Calculated properties

Task: estimate the BEEF-vdW against the same mixture relaxed again result for FeCoAlGe (F-43m) (compare: mixture).
Answer: BEEF-vdW decomposition energy ΔEd (compound minus competing-phase mixture) 86 meV atom⁻¹

Task: estimate the BEEF-vdW against the same mixture relaxed again result for YPtAuCd (F-43m) (compare: mixture).
Answer: BEEF-vdW decomposition energy ΔEd (compound minus competing-phase mixture) -1 meV atom⁻¹